According to EAM (force field), B2 NiAl has a unit cell volume of 26.65 Å³ and a number of formula units Z of 1. At the DFT-PBEsol level, rhombohedral Sb (R-3m) shows a volume of the unit cell (hexagonal axes) of 179.2 Å³ and a number of atoms in the cell of 6. According to DFT-PBEsol, LuMn₆Ge₄Si₂ (No. 191) has a volume of the unit cell of 173.3 Å³, a number of atoms in the cell of 13 and a volume per atom of 13.33 Å³. At the r²SCAN+D4 level, ZrOF (No. 14) shows a unit-cell volume (12 atoms) of 163.2 Å³ and a volume per atom of 13.60 Å³. At the DFT (r2SCAN) level, Ca2SnPb3Te6 (C2) shows a unit cell volume of 812.9 Å³ and a number of atoms in the cell of 24. At the DFT (r2SCAN) level, EuCr2Os4Si2 (I4/mmm) shows a unit-cell volume (Z = 2) of 275.6 Å³. According to HISS, Mn₇CuO₈ (No. 123) (remark: not the ground state) has a conventional cell volume (16 atoms) of 172.8 Å³. According to PET-OMat-S (machine-learned potential), In₃Al₂N₅ (No. 160) has a cell volume V (hexagonal axes) of 414.5 Å³ and a number of formula units Z of 3. At the hybrid DFT (HSE06) level, Ca₂Tl₃Al (No. 8) shows a conventional cell volume (Z = 2) of 329.5 Å³ and a volume per atom of 27.46 Å³. At the MACE-MPA-0 (machine-learned potential) level, YSc₂InN₄ (No. 12) shows a unit cell volume of 202.6 Å³ and a number of formula units Z of 2. At the r²SCAN+rVV10 level, K₂CdSb(SH)S₃ (No. 2) shows a unit-cell volume (18 atoms) of 458.8 Å³. According to DFT (r2SCAN), Ca₂NF (No. 166) has a unit cell volume (hexagonal axes, 12 atoms) of 184.6 Å³ and a volume per atom of 15.38 Å³. At the rev-vdW-DF2 level, CsGdCdSe₃ (No. 63) shows a volume of the conventional unit cell of 756.2 Å³, a number of formula units Z of 4 and a volume per atom of 31.51 Å³. At the r²SCAN+rVV10 level, C₁₈H₁₀Cl₂O₂ (No. 2) shows a unit cell volume of 673.3 Å³, a number of atoms in the cell of 64 and a volume per atom of 10.52 Å³. According to r²SCAN+rVV10, InPbTe (C2/m) has a unit-cell volume of 450.7 Å³ and a number of formula units Z of 4. According to DFT (r2SCAN), Zr2Zn3 (P4/mbm) has a unit cell volume of 177.7 Å³ and a number of formula units Z of 2. At the SevenNet-0 (machine-learned potential) level, B20 RuSi shows a unit-cell volume of 103.7 Å³ and a number of atoms in the cell of 8. At the DFT-PBEsol level, FeBi (No. 63) (remark: not the ground state) shows a unit cell volume (Z = 4) of 154.5 Å³. According to DFT (r2SCAN), TiCu₄ZnAl₂ (No. 123) has a conventional cell volume of 105.2 Å³ and a number of atoms in the cell of 8. According to DFT (LDA), ScHf₃N₄ (No. 129) has a volume of the unit cell (Z = 2) of 177.0 Å³. At the PET-MAD-S 1.6 (machine-learned potential) level, Li₂TaNbO₆ (No. 148) shows a volume of the conventional unit cell (hexagonal axes, 30 atoms) of 317.0 Å³. According to DFT-PBEsol, Ti₂Al₃ (No. 12) has a unit-cell volume (10 atoms) of 159.1 Å³. At the DFT (LDA) level, half-Heusler MgCuSb shows a unit cell volume (12 atoms) of 227.7 Å³. At the DFT-PBEsol level, CsLiCl2 (P4/nmm) shows a volume of the conventional unit cell of 219.4 Å³, a number of atoms in the cell of 8 and a volume per atom of 27.43 Å³. According to MACE-MPA-0 (machine-learned potential), NpS2 (P4/nmm) has a volume of the unit cell of 117.9 Å³ and a number of formula units Z of 2. According to HSE06+D3(BJ), Hf₂NbSe₂Te₄ (No. 156) has a unit cell volume of 225.4 Å³ and a number of formula units Z of 1. According to DFT (LDA), Mo₆RuAl (No. 200) has a unit cell volume (Z = 1) of 117.4 Å³. At the PBE+D3(BJ) level, InAl₅N₆ (No. 157) shows a volume of the unit cell of 134.2 Å³ and a number of formula units Z of 1. According to DFT (r2SCAN), SrV₂O₄Se₂ (No. 2) has a conventional cell volume (36 atoms) of 646.9 Å³ and a volume per atom of 17.97 Å³. At the rev-vdW-DF2 level, Sr₂IrZnH (No. 160) shows a conventional cell volume (hexagonal axes, 15 atoms) of 372.6 Å³. According to r²SCANh, Ag₁₄CuIn₆Ga₇O₂₈ (No. 147) has a unit cell volume of 728.0 Å³, a number of atoms in the cell of 56 and a volume per atom of 13.00 Å³. According to DFT-PBE, WMo3N4 (Fmm2) has a unit-cell volume (64 atoms) of 646.2 Å³ and a volume per atom of 10.10 Å³.